First-principles data

Calculations on electron carriers in ZnTiN2 (Pna2_1) with r²SCAN + spin-orbit coupling yield a Seebeck coefficient at 300 K (doping 1e+18 per cm³) of -554 μV/K, a Seebeck coefficient at 300 K (doping 1e+19 per cm³) of -358 μV/K, a Seebeck coefficient at 300 K (doping 1e+20 per cm³) of -173 μV/K and a Seebeck coefficient at 300 K (doping 1e+21 per cm³) of -59 μV/K.
Calculations on a (101) slab of Cu2GaAlS4 (I-4) with r2SCAN yield a surface energy of 0.6 J/m².
Calculations on LaPdGe2Si (I4mm) (+1% biaxial strain parallel to (100)) with LDA yield a density of states within about 0.2 eV of the Fermi level of 0.255 states/eV per atom and a mean in-plane stress, positive in tension of 1.288 GPa.
With r2SCAN, we obtain for Ta8VGa2 (C2/m) a unscreened plasma energy of free electrons of 2.80 eV, a least unscreened plasma energy over polarisations of 2.60 eV, a lowest plasmon of 20.86 eV, a sunlight absorbed by an opaque piece of 40 %, a daylight through a 10 nm film of 19 % and a width of hyperbolic range of 0.00 eV.
With r2SCAN, we obtain for Pt5HgP (P4/mmm) an energy of formation of -0.3 eV per atom.
Calculations on LuRuO4 (P21/c) with HSE06 yield an electronic permittivity of 7.29, a refractive index of 2.70, a birefringence of 0.278, a reflectance below the gap of 0.211 and an electronic polarisability of 11.3 Å³ per formula unit.
With r²SCAN+U, we obtain for LaCo2AlO5 (P1) a net moment of 0.1 μB per atom.
Calculations on ScSbS3 (P2_1/m) with r²SCAN+rVV10 yield a volume of 26 Å³ per atom.
Calculations on holes in LaMg3Sb3 (R-3) with HSE06 + spin-orbit coupling yield a Seebeck coefficient at 900 K (doping 1e+18 per cm³) of 479 μV/K, a Seebeck coefficient at 900 K (doping 1e+19 per cm³) of 350 μV/K, a Seebeck coefficient at 900 K (doping 1e+20 per cm³) of 182 μV/K and a Seebeck coefficient at 900 K (doping 1e+21 per cm³) of 64 μV/K.
Calculations on CsPN2 (Fd-3m) with r2SCAN yield a lowest optical phonon at the zone centre (negative if imaginary) of 153.3 cm⁻¹.
With r²SCAN+rVV10, we obtain for Li2Nb4O11 (C2/m) a volume of 13 Å³ per atom.
With r²SCAN+rVV10 shifted to the HSE06 gap, we obtain for CuScCl4 (C2/c) a refractive index at long wavelengths of 1.94, an electronic permittivity of 3.78, a refractive index at 589 nm of 2.02, a birefringence at long wavelengths of 0.118, a birefringence at 589 nm of 0.142 and a Abbe number of 14.